Formula & Space group & Theory & Remark & Result \\
\hline
CuAlBr4 & C2/m & PBE+D3(BJ) & - & conventional cell volume 293.1 Å³; number of formula units Z 2 \\
Th$_{2}$RhAu & Fm$\bar{3}$m & r²SCAN & - & conventional cell volume (16 atoms) 385.8 Å³ \\
Sr$_{4}$CaCr$_{2}$O$_{6}$S$_{2}$ & P$\bar{4}$m2 & r²SCAN & - & conventional cell volume 251.1 Å³; number of formula units Z 1 \\
Mg$_{2}$Sb$_{3}$As & C2 & GGA-PBEsol & - & conventional cell volume 339.3 Å³; number of formula units Z 2; volume per atom 28.28 Å³ \\
Ba$_{4}$Pt$_{2}$Bi & I$\bar{4}$2d & r2SCAN+rVV10 & - & conventional cell volume (Z = 4) 993.4 Å³ \\
AlAg & Pm$\bar{3}$m & EAM (force field) & - & conventional cell volume (Z = 1) 35.79 Å³ \\
Mn$_{3}$As & Pm$\bar{3}$n & r²SCAN & doubtful & conventional cell volume (Z = 2) 118.9 Å³; volume per atom 14.87 Å³ \\
CsLiGa2Te2Se2 & P21/m & r2SCAN+rVV10 & - & conventional cell volume 982.7 Å³; number of atoms in the cell 32 \\
Ta$_{2}$GeC & P6$_{3}$/mmc & HSE & - & conventional cell volume (Z = 2) 112.5 Å³ \\
trigonal LiNbO$_{3}$ & - & GGA-PBEsol & - & conventional cell volume (hexagonal axes, 30 atoms) 315.6 Å³ \\
Nb$_{2}$MoRh & P4$_{2}$/mmc & GGA-PBE & - & conventional cell volume 132.6 Å³; number of atoms in the cell 8 \\
SrAg$_{2}$VS$_{4}$ & I222 & r²SCAN & - & conventional cell volume 354.9 Å³; number of atoms in the cell 16 \\
SnSSe & P2 & r2SCAN+D3(BJ) & - & conventional cell volume 84.89 Å³; number of formula units Z 1 \\
CoRh$_{3}$O$_{6}$ & R3m & r²SCAN & - & conventional cell volume (hexagonal axes, Z = 12) 1308 Å³; volume per atom 10.90 Å³ \\
La2S2Te & P-3m1 & PET-OMat-S (machine-learned potential) & - & conventional cell volume 152.8 Å³; number of atoms in the cell 5 \\
BaOs$_{2}$Ir$_{2}$B$_{4}$ & P$\bar{4}$ & r²SCAN & - & conventional cell volume 239.6 Å³; number of atoms in the cell 18; volume per atom 13.31 Å³ \\